compound & symmetry & theory & result \\
\hline
half-Heusler LiInGe & - & r²SCAN & volume of the conventional unit cell (12 atoms) 252.2 Å³; volume per atom 21.02 Å³ \\
Fe2CoRu & F-43m & r²SCAN & volume of the conventional unit cell 198.4 Å³; number of atoms in the cell 16 \\
Sc3PtN & Pnma & r²SCAN & volume of the conventional unit cell 328.6 Å³; number of atoms in the cell 20; volume per atom 16.43 Å³ \\
NaCl-type MgTe & - & AM05 & volume of the conventional unit cell 207.3 Å³; number of atoms in the cell 8 \\
TaRuCoAl & P4mm & GGA-PBE & volume of the conventional unit cell (Z = 1) 56.26 Å³ \\
Al2GaB2P5 & Cm & HSE & volume of the conventional unit cell (20 atoms) 330.5 Å³ \\
Y2ZnAl & Fm-3m & vdW-DF3-opt1 & volume of the conventional unit cell 358.4 Å³; number of formula units Z 4 \\
TiWAl & P-6m2 & GGA-PBEsol & volume of the conventional unit cell (Z = 1) 46.61 Å³ \\
AlBiFe2O6 & R3 & MACE-MPA-0 (machine-learned potential) & volume of the conventional unit cell (hexagonal axes) 344.8 Å³; number of formula units Z 3 \\
VO2 & Fmm2 & LDA+U & volume of the conventional unit cell 123.1 Å³; number of formula units Z 4 \\
ZrS & P4/nmm & rSCAN & volume of the conventional unit cell 71.64 Å³; number of formula units Z 2 \\
AgAlSnSe4 & I-4 & GGA-PBEsol & volume of the conventional unit cell 366.8 Å³; number of formula units Z 2 \\